Calculated properties

DFT (r2SCAN) predicts that Nb$_3$V$_2$Ge (Cmmm) has an average distance from Nb to its 8 nearest neighbors of 2.750 Å.